Crystal & Space group & System & Method & Result \\
\hline
Hg4CdS5 & P3m1 & - & r2SCAN+rVV10 & E$_{hull}$ 36 meV per atom; cohesive energy 2.28 eV per atom; density ρ 7.00 g/cm^3; formation enthalpy with spin-orbit coupling -0.323 eV per atom \\
Cd$_3$ZnTe$_4$ & I$\bar{4}$2m, No. 121 & arsenic incorporated on the tellurium sublattice (As$_\text{Te}$) & r2SCAN+rVV10, against HSE06's band edges & acceptor charge transition level referenced to the VBM 0.13 eV; distance of the deepest charge transition level from the closer band edge 0.13 eV \\
Y$_2$Ni$_2$Ir$_5$ & R$\bar{3}$m, No. 166 & - & r2SCAN meta-GGA & CIELAB lightness 84; CIELAB a* 1; CIELAB b* (+ yellow, − blue) 1; CIE 1976 a,b chroma 2 \\
SrCa$_2$Zn$_9$ & R$\bar{3}$m, No. 166 & - & SG4 & volume 18.5 Å³ per atom \\